orthorhombic LaCaSb4 in Cmmm, Sb-121 Mossbauer data | r²SCAN+rVV10 | δ(Sb) relative to InSb -1.09 mm/s | quadrupole coupling eQV_zz at the Sb site 18.14 mm/s | EFG V_zz (Sb) -41.4 ×10²¹ V/m² | η_Q(Sb) 0.05
orthorhombic OsB2 in Pmmn | r²SCAN | unscreened free-electron (Drude) plasma energy 4.66 eV | lowest principal unscreened plasma frequency 4.30 eV | solar absorptivity of the opaque material 49 % | daylight transmittance of a 10 nm film 18 % | hyperbolic spectral bandwidth Δ(ħω) 0.00 eV | average interband ε₂ between 800 and 2500 nm 13
orthorhombic V2O5 in Fdd2, free carriers (electrons) | r²SCAN with spin–orbit coupling | highest power factor normalised by the relaxation time at 300 K 14 ×10¹⁰ W/(m K² s) | highest power factor normalised by the relaxation time at 600 K 21 ×10¹⁰ W/(m K² s) | highest power factor normalised by the relaxation time at 900 K 24 ×10¹⁰ W/(m K² s)
rhombohedral AuSc2Se in R-3m | r²SCAN | EFG V_zz (Sc) 0.09 ×10²¹ V/m² | η_Q(Sc) 0.00 | size of the Sc NMR quadrupolar coupling C_Q 0.480 MHz | frequency of the uppermost Sc NQR line 0.103 MHz | EFG V_zz (Se) 2.01 ×10²¹ V/m² | η_Q(Se) 0.00
tetragonal BiMgK in P4/nmm | r²SCAN | shear elastic modulus 14 GPa | Young's modulus of elasticity 36 GPa
orthorhombic Zn2LaSb2 in Cmcm | r²SCAN | EFG V_zz (La) 4.79 ×10²¹ V/m² | η_Q(La) 0.01 | size of the La NMR quadrupolar coupling C_Q 23.8 MHz | frequency of the uppermost La NQR line 5.11 MHz
monoclinic PtCoS4 in P2/m | r²SCAN+rVV10 | mean net atomic charge of Co from Bader analysis 0.78 e | mean net atomic charge of Pt from Bader analysis 0.50 e | mean net atomic charge of S from Bader analysis -0.32 e
monoclinic SnHf5Sb2 in C2/c | LDA | average DOS within approximately ±0.4 eV of the Fermi level 0.728 states/eV per atom
tetragonal Au3NiHf8 in P4/mmm | PET-OMat-S (machine-learned potential) | elastic constant C44 69.33 GPa | Poisson's ratio (Voigt–Reuss–Hill average) 0.324 | longitudinal wave velocity of the polycrystalline aggregate 3.685 km s⁻¹ | polycrystalline transverse sound velocity 1.879 km s⁻¹ | elastic Debye temperature θ_D 231.3 K
thortveitite-type In2Si2O7, In vacancy defect (Vac(In)), in the growth that favours it most | r²SCAN with HSE06 band edges | defect formation enthalpy with the Fermi energy at midgap 5.79 eV
Fm-3m LaS(100) on I-42m Cu2WS4(001) | r²SCAN+rVV10 with HSE06 band edges (remark: this method failed a lab check: a barrier's change between two metals on one substrate) | E_c − E_F at the interface 0.374 eV | E_F − E_v at the interface 1.93 eV
tetragonal Au2EuSi2 in I4/mmm, (001) facet, half a plane of Au termination above Si | r²SCAN | surface relaxation Δz of the outer Au atoms (relative to the slab center, outward positive) -0.40 Å
orthorhombic Ni5Co in Cmmm, on the lattice of CoPd5 | PBEsol+DMFT | maximum long-time d-shell magnetic moment in the paramagnetic phase 1.813 μ_B | max. d-shell μ_inst 1.961 μ_B
rhombohedral PtPd2Sc4 in R-3m | r²SCAN | Fermi-level DOS including spin-orbit effects 0.59 per eV per atom
hexagonal Hf2N2Se in P63/mmc, Hf self-interstitial (Hf(i)), in the growth that favours it most | r²SCAN with HSE06 band edges (remark: further charges may be stable) | charge-state +4 formation energy (E_F at the VB maximum) 1.41 eV | charge-state +3 formation energy (E_F at the VB maximum) 1.98 eV | charge-state +2 formation energy (E_F at the VB maximum) 2.89 eV
mitrofanovite Pt3Te4 | the Boltzmann equation for a metal (r²SCAN, scaled by Ziman's formula, with PBEsol's spin-orbit correction) | electrical resistivity due to phonon scattering at 77 K in the Ziman approximation, using r2SCAN with any correction for spin-orbit interaction 4.59 μΩ-cm